Simulation summary

CoSeO₄·5H₂O (No. 2)
functional: r2SCAN+U+rVV10
effective density of states at the valence band edge at 300 K: 5.9e+20 per cm³
splitting between the top valence band and the next same-spin band: 0.00 eV
splitting between the highest spin-up and highest spin-down valence states: 0.35 eV

Np₂ONS (No. 156)
functional: r²SCAN
effective density of states at the valence band edge at 300 K: 5e+21 per cm³
splitting between the top valence band and the next same-spin band: 0.00 eV
splitting between the highest spin-up and highest spin-down valence states: 2.06 eV

Cs₂TlPu₃O₁₂ (No. 12)
functional: r²SCAN
effective density of states at the valence band edge at 300 K: 8.2e+19 per cm³
splitting between the top valence band and the next same-spin band: 0.32 eV
splitting between the highest spin-up and highest spin-down valence states: 0.91 eV